Calculated properties

CaGa2B2O7 (R32), at 2 GPa by r2SCAN -> minimum optical phonon frequency ω_min at the Γ point (imaginary modes negative) -80.13 cm⁻¹, average ε∞ 2.588, directionally averaged long-wavelength refractive index 1.609, birefringence n∥ − n⊥ relative to the optic axis -0.044
BaCa4Cd (P4/mmm), -3% biaxial strain in the (001) plane by r2SCAN -> minimum optical phonon frequency ω_min at the Γ point (imaginary modes negative) 32.74 cm⁻¹
ordered Ga0.5Al0.5BN2 (R3m, no. 160) by r2SCAN -> minimum optical phonon frequency ω_min at the Γ point (imaginary modes negative) 139.6 cm⁻¹, directionally averaged lattice thermal conductivity κL at 300 K 20.69 W/m-K, lattice contribution to the thermal conductivity normal to the c axis at 300 K 23.52 W/m-K, isotropic average of the lattice thermal conductivity tensor at 300 K in the absence of isotopic disorder 21.22 W/m-K
V5TaIr2 (P-4m2) by SevenNet-l3i5 (machine-learned potential) -> minimum optical phonon frequency ω_min at the Γ point (imaginary modes negative) 84.91 cm⁻¹
AlTaO4 (F-43m, no. 216) by PET-OMAD-S (machine-learned potential) -> minimum optical phonon frequency ω_min at the Γ point (imaginary modes negative) 38.44 cm⁻¹
CuAgGa2S2Se2 (P1, no. 1) by PBEsol -> minimum optical phonon frequency ω_min at the Γ point (imaginary modes negative) 47.56 cm⁻¹
RuPtAl2 (P4/mmm, no. 123) by optB88-vdW -> minimum optical phonon frequency ω_min at the Γ point (imaginary modes negative) 118.0 cm⁻¹
Al6P5Sb (P3m1) by GFN1-xTB (tight binding) -> minimum optical phonon frequency ω_min at the Γ point (imaginary modes negative) 19.53 cm⁻¹